Within r²SCAN, α-cobalt metal (+1.6% biaxial strain parallel to (0001), zero out-of-plane strain) is found to have a lowest optical-branch frequency at the BZ center (negative for an imaginary mode) of -327.9 cm-1. ZnCaSbF [P4/nmm] was studied in PBEsol (remark: doubtful: the gap is so narrow that the bands may be inverted), where its directionally averaged hole effective mass (harmonic mean) equals 0.368 mₑ. Within r²SCAN+DMFT on the frontier bands at 600 K, paramagnetic, perovskite strontium molybdenum trioxide [Pm-3m] (bands: r2scan, kelvin: 600) is found to have a paramagnetic DMFT energy gap in a low-energy model of the frontier bands of 0.0 eV, a single-axis long-lived local moment of the paramagnetic phase with the frontier bands treated in DMFT of 0.6 Bohr magnetons and an instantaneous local magnetic moment along one axis from DMFT on the frontier bands of 1.49 Bohr magnetons. Within HSE06, the (10-10) surface of hexagonal Li3P [P63/mmc] (3.6 Å film) is found to have a surface electron affinity of 2.00 eV. K2SnBr6 [P-31m] was studied in HSE06 with spin-orbit coupling, where its difference between the direct and fundamental band gaps (HSE06+SOC) equals 0.00 eV and its SOC-induced band gap narrowing (HSE06) equals 0.06 eV. Lu2CsF7 [Cmmm] was studied in r²SCAN, where its formation energy from the elements equals -4.14 eV atom⁻¹. Al4PAs3 [Amm2] was studied in PBEsol, where its calculated band gap equals 1.19 eV. Eu(OH)Cl [P63mc] was studied in PBE, where its formation energy from the elements equals -2.09 eV atom⁻¹.